{"formula": "In2GaAlO4", "sg": "P-3m1", "xc": "SevenNet-l3i5 (machine-learned potential)", "conventional cell volume [Å³]": 102.2, "number of formula units Z": 1}
{"formula": "AgTlSe2", "sg": "I-4m2, No. 119", "xc": "r2SCAN meta-GGA", "conventional cell volume (8 atoms) [Å³]": 202.0, "volume per atom [Å³]": 25.25}
{"formula": "TiIrZn2", "sg": "F-43m, No. 216", "xc": "vdW-DF", "conventional cell volume (16 atoms) [Å³]": 241.0, "volume per atom [Å³]": 15.07}
{"formula": "Sr3Mo2CoO9", "sg": "Cmcm, No. 63", "xc": "PBE+U", "conventional cell volume (Z = 4) [Å³]": 801.0}